{"compound": "TbB3O6", "space_group": "Pbcn", "method": "r2SCAN meta-GGA", "theoretical density [g cm⁻³]": 4.88}
{"compound": "SnCoLa2", "space_group": "R3m", "method": "r2SCAN meta-GGA", "theoretical density [g cm⁻³]": 7.415, "mean NN distance [Å]": 2.894, "unit-cell parameter a [Å]": 4.620, "unit cell dimension c [Å]": 16.56, "avg. NN distance at the Sn site (3 neighbors) [Å]": 2.683}
{"compound": "Au8Pd4Sr", "space_group": "I4/mmm", "method": "r2SCAN meta-GGA", "theoretical density [g cm⁻³]": 14.52, "energy above the lowest-energy combination of other phases [meV/atom]": 23, "cohesive energy (E_coh) [eV/atom]": 3.79, "total DOS at the Fermi energy [per eV per atom]": 0.34}
{"compound": "V5La2Sb3", "space_group": "P-3m1", "method": "r²SCAN+rVV10", "theoretical density [g cm⁻³]": 6.33, "energy above the lowest-energy combination of other phases [meV/atom]": 273, "cohesive energy (E_coh) [eV/atom]": 4.61, "total DOS at the Fermi energy [per eV per atom]": 0.58}
{"compound": "Ba2GeO3", "space_group": "P-3", "method": "r2SCAN meta-GGA", "theoretical density [g cm⁻³]": 5.58, "energy above the lowest-energy combination of other phases [meV/atom]": 57, "cohesive energy (E_coh) [eV/atom]": 5.22}
{"compound": "GdCsO2", "space_group": "P6_3/mmc", "method": "r2SCAN meta-GGA", "theoretical density [g cm⁻³]": 7.01, "energy above the lowest-energy combination of other phases [meV/atom]": -50, "cohesive energy (E_coh) [eV/atom]": 5.41}
{"compound": "non-crystalline In2O3–SnO2 (50.4 mol% In2O3, 49.6 mol% SnO2)", "method": "r²SCAN+rVV10", "remark": "a learned potential made the glass", "density (d) [g cm⁻³]": 6.778, "Young's modulus [GPa]": 116.322, "mean cation coordination number": 5.763, "average nearest-neighbor bond length [Å]": 2.130, "formation energy E_f [eV/atom]": -1.781}
{"compound": "RuYO6Cl", "space_group": "P1", "method": "r²SCAN+rVV10", "theoretical density [g cm⁻³]": 3.52, "energy above the lowest-energy combination of other phases [meV/atom]": 66, "cohesive energy (E_coh) [eV/atom]": 4.81}
{"compound": "MgSr2P2", "space_group": "Cmc2_1", "method": "r2SCAN meta-GGA", "theoretical density [g cm⁻³]": 3.23, "energy above the lowest-energy combination of other phases [meV/atom]": -27, "cohesive energy (E_coh) [eV/atom]": 3.65}
{"compound": "non-crystalline Si0.54Sr0.29Ta0.17O0.993N0.535", "method": "a learned potential", "mass per unit volume [g cm⁻³]": 4.286, "atomic number density [atoms/nm³]": 68.898, "mean cation coordination number": 5.057}
{"compound": "GaNi3As3", "space_group": "Pm", "method": "r²SCAN+rVV10", "theoretical density [g cm⁻³]": 7.38, "energy above the lowest-energy combination of other phases [meV/atom]": 51, "cohesive energy (E_coh) [eV/atom]": 4.15, "total DOS at the Fermi energy [per eV per atom]": 0.42}
{"compound": "Sc2N", "space_group": "R-3m", "method": "r2SCAN meta-GGA", "theoretical density [g cm⁻³]": 3.57}